Simulation summary

Within MS0, a (100)-oriented slab of CeCu2Si2 (about 8 Å thick, with Y for the outermost Ce) is found to have a work function of 4.21 eV.
Within DFT (r2SCAN), the (10-14) ScMoC$_{2}$ surface in P6$_{3}$/mmc, No. 194 is found to have a work function of 3.80 eV.
the (221) Nb$_{6}$RhAu surface in Pm-3, No. 200 was studied in DFT-PBEsol, where its work function equals 3.99 eV.
the (110) Mn$_{2}$VGe surface in Fm-3m, No. 225 (terminated by Mn$_{2}$VGe over Mn$_{2}$VGe) was studied in DFT (r2SCAN), where its work function equals 4.42 eV.
the (010) Mg$_{3}$LaY$_{2}$Ir$_{3}$ surface in Amm2, No. 38 (12.5 Å thick layer) was studied in r²SCAN+SOC, where its work function equals 3.00 eV.
Within DFT (LDA), the (100) rocksalt LaSb surface in Fm-3m, No. 225 is found to have a work function of 4.08 eV.
the (10-10) YSc$_{2}$Pd$_{4}$In surface in R-3m, No. 166 (5.4 Å thick layer) was studied in DFT (r2SCAN), where its work function equals 3.47 eV.
the (11-1) Ag$_{2}$TeSe$_{2}$ surface in C2/m, No. 12 was studied in r²SCAN+rVV10, where its work function equals 4.91 eV.
The (10-11) surface of Mg23Al30 in R-3 (ending in Mg over Al) was studied in DFT (r2SCAN), where its work function equals 3.71 eV.
Within DFT (r2SCAN), the (100) Ni$_{2}$Pt$_{3}$Zn surface in P4/mmm, No. 123 (terminated by Ni$_{2}$Zn over 3 Pt) is found to have a work function of 4.07 eV.
The (100) surface of SmPdAl in Pnma (ending in Sm over Al) was studied in DFT (r2SCAN), where its work function equals 2.75 eV.
Within hybrid DFT (HSE06), the (110) Fe$_{5}$CoNi$_{4}$ surface in P4/mmm, No. 123 (5.2 Å thick layer) is found to have a work function of 4.33 eV.
Within DFT (r2SCAN), the (031) AuV$_{2}$S$_{4}$ surface in Imm2, No. 44 (terminated by S over Au, S and V) is found to have a work function of 5.55 eV.
the (001) Au$_{2}$Cu surface in I4/mmm, No. 139 (11.4 Å thick layer) was studied in DFT-PBEsol (remark: doubtful), where its work function equals 5.12 eV.
Within DFT (r2SCAN), the (10-10) Ba$_{5}$Al$_{5}$Si surface in P-6m2, No. 187 (terminated by a half layer of Ba over 2 Al) is found to have a work function of 2.21 eV.
The (100) surface of Zr4GaSi in I422 (ending in half a plane of GaSi over 2 Zr) was studied in DFT (r2SCAN), where its work function equals 3.91 eV.
Within DFT (r2SCAN), the (100) Sc$_{2}$PtCuGa$_{4}$ surface in Amm2, No. 38 (terminated by a half layer of ScCu over Ga) is found to have a work function of 3.86 eV.
Within HISS, the (001) Y$_{2}$GaTe surface in Cmcm, No. 63 (4.1 Å thick layer) is found to have a work function of 2.80 eV.
Within r²SCAN+D3(BJ), a two-dimensional crystal of NbSnS$_{4}$ in C2/m, No. 12 (2-layer-thick film) is found to have a work function of 5.75 eV.
the (20-25) Mo$_{6}$Fe$_{7}$ surface in R-3m, No. 166 was studied in DFT (r2SCAN), where its work function equals 4.42 eV.
Within DFT (r2SCAN), the (10-1) Mo$_{2}$S$_{3}$ surface in P2$_{1}$/m, No. 11 (terminated by S over S and MoS) is found to have a work function of 4.62 eV.
Within DFT (r2SCAN), the (001) RuB2-type OsB$_{2}$ surface (terminated by Os over 2 B) is found to have a work function of 3.96 eV.
The (100) surface of Ho3Al2 in P42/mnm (ending in 2 Al over Ho) was studied in DFT (r2SCAN), where its work function equals 3.46 eV.
Within DFT (r2SCAN), the (100) CeCoGa surface in C2/m, No. 12 (terminated by Ga over Ce) is found to have a work function of 3.29 eV.